Simulation summary

Within r2SCAN meta-GGA, Hf3Si2 in P4/mbm is found to have a bare plasma frequency ωpl of 3.55 eV, an rms Fermi velocity ⟨v_F²⟩^(1/2) of 3.65 ×10⁵ m/s, a ρλ of 14.9 ×10⁻¹⁶ Ω m², a ħω_p,min of 3.28 eV, a largest principal plasma frequency of 4.04 eV and an electrical resistivity times electron mean free path (ρ·λ) for transport along the best axis of 11.4 ×10⁻¹⁶ Ω m².

The Zn vacancy in Mg2CdZnSe4 in I-42m was studied in DD-RSH-CAM (remark: further charges may be stable), where its (1-/2-) CTL above the VBM equals 1.61 eV and its (1-/2-) CTL below the CBM equals 1.84 eV.

Within rigid-ion Morse (force field), BaSrZr2O6 in I-42m is found to have an atomic volume of 14.5 Å^3/atom.

A (102) slab of tetragonal Ba2YCu3O6 (terminated by O (out of CuO2), with Y beneath) was studied in r2SCAN meta-GGA, where its electron work function equals 4.28 eV.

amorphous Ta83Bi17 oxide was studied in r2SCAN with HSE06's shift (remark: a learned potential made the glass), where its calculated Tauc bandgap Eg equals 4.513 eV and its optical constant n at 633 nm equals 2.147.

A (102) slab of Sc2PdAg in P4/mmm (Sc2PdAg-terminated, with Sc2PdAg beneath) was studied in r2SCAN meta-GGA, where its direction-averaged surface stress (tensile positive) equals 1.3 N/m.

InZr2TiN5 in Cmcm was studied in r2SCAN meta-GGA, where its density equals 6.42 g/cm^3, its energy relative to the most stable decomposition products equals 125 meV/atom and its cohesive energy (E_coh) equals 5.99 eV per atom.

La2Ir3GaAl4 in P-4m2 was studied in r2SCAN meta-GGA, where its K0 equals 122 GPa.

LuMoO4Br in P-1 (-1.6% uniaxial deformation along [001]) was studied in r2SCAN meta-GGA, where its lowest zone-center optical phonon frequency (negative if imaginary) equals 44.80 1/cm.

Within HSE06 hybrid DFT, a (010) slab of CuGeNO in Pmc21 (13.5 Å thick film) is found to have an E_vac − E_CBM of 4.17 eV.

InAu2Sb in R-3m was studied in DFT (PBEsol), where its lowest zone-center optical phonon frequency (negative if imaginary) equals 78.89 1/cm.

SrAgGa2Al in I-4m2 was studied in r2SCAN meta-GGA, where its R at λ = 450 nm equals 57 %, its R at λ = 550 nm equals 53 %, its R at λ = 633 nm equals 47 % and its R at λ = 650 nm equals 46 %.

Within PBEsol, with HSE06's band energies, BaCaBr4 in P2/c is found to have an ambipolar charge-carrier mobility (μ_amb) of 2.1 cm2/V·s.

Within HSE06 hybrid DFT, Pd3NiSi4 in Pm is found to have an electronic DOS in a window of about ±0.4 eV centered on the Fermi energy of 0.228 states/eV per atom.

Ca2AgFeO3Se in P4/nmm was studied in r2SCAN shifted to the HSE06 gap, where its static refractive index n(0) equals 2.43, its electronic part of the relative permittivity (εel) equals 5.89, its real refractive index (589 nm) equals 2.65, its double refraction at long wavelengths equals 0.057, its birefringence Δn at 589 nm equals 0.008 and its optical absorption edge at 1 μm⁻¹ (direct transitions only) equals 2.44 eV.

YTiIr2 in P4/mmm was studied in DFT-LDA, where its lowest zone-center optical phonon frequency (negative if imaginary) equals 92.55 1/cm.

Within r2SCAN+rVV10+SOC, HfWSe4 in P-3m1 is found to have a ΔHf of -0.86 eV per atom.

Within DFT (PBEsol), TiSi4TaC6 in P3m1 (remark: without LO-TO splitting) is found to have a highest Γ-point phonon frequency of 851 1/cm.

Within r2SCAN meta-GGA, ZnSiSb2 in I-42d (temperature: 300) is found to have a lattice thermal conductivity along the c axis at 300 K (BTE, r2SCAN) of 19.80 W/(m K).

Within r2SCAN+rVV10, Fm-3m RbBr(100) on I41/a CaMoO4(001) is found to have a separation work of 0.26 J m⁻², a minimum interfacial distance of 2.87 angstrom and an interface dipole Δ of -0.97 eV.

Mg2InIrO6 in R3 was studied in r2SCAN meta-GGA, where its E(VB) − E(VB−1) in the spin channel of the valence-band maximum equals 0.26 eV.

Within r2SCAN+rVV10, Pm-3m MgPd(100) on P21/c NdSe2(100) is found to have a minimum interfacial distance of 2.41 angstrom and an interface dipole Δ of -0.60 eV.

Within r2SCAN meta-GGA, RhBe2B in Pnma is found to have a ΔHf of -0.37 eV per atom.

Within r2SCAN+rVV10, Fr2ScTe3 in Cmcm is found to have a R at λ = 450 nm of 21 %, a R at λ = 550 nm of 17 %, a R at λ = 633 nm of 22 % and a R at λ = 650 nm of 23 %.